Simulation summary

r2SCAN gives TaZn3Ga3 [R-3m] a shear modulus of 67.6 GPa, a Young's modulus of 169 GPa, a Poisson ratio of 0.25, a density of 8.38 g/cm³, a hydrostatic bulk modulus of 110 GPa and a universal anisotropy index of 0.37.
r2SCAN predicts that CaNpVO6 [C2/c] has a volume of 14.8 Å³ per atom.
r2SCAN predicts that Sc3In3TiS8 [R-3m] has an elastic constant (C11) of 103 GPa, an elastic constant (C12) of 24.7 GPa, an elastic constant (C13) of 18.6 GPa, an elastic constant (C33) of 72.0 GPa, an elastic constant (C44) of 22.2 GPa and an elastic constant (C14) of -7.0 GPa.
r2SCAN with HSE06 band edges gives Sn vacancy in ZnSn2O5 [Cmcm] (remark: further charges may be stable) a transition level above valence band (-1/-2) of 1.94 eV, a transition level below conduction band (-1/-2) of 0.80 eV, a transition level above valence band (-2/-3) of 2.01 eV, a transition level below conduction band (-2/-3) of 0.73 eV, a transition level above valence band (-3/-4) of 2.70 eV and a transition level below conduction band (-3/-4) of 0.04 eV.
r2SCAN gives Gd8Sn3O8 [C2/m] a states at the Fermi level of 0.055 per eV per atom.
r2SCAN+rVV10 shifted to the HSE06 gap predicts that Cs2RbBi [P63/mmc] has a computed onset above band gap of 0.37 eV, an onset of direct absorption at 10 per μm of 1.53 eV, a direct absorption at 589 nm of 14 per μm and an efficiency of an ideal solar cell 0.5 μm thick by direct absorption of 6.5 %.
r2SCAN gives LaPtCuZn2 [P4/nmm] a formation energy of -0.59 eV per atom.
TPSS predicts that Sc2O3 [R3m] (remark: doubtful: it includes the strain energy of another functional's geometry) has an energy relative to the C2/m structure of 67.21 meV/atom.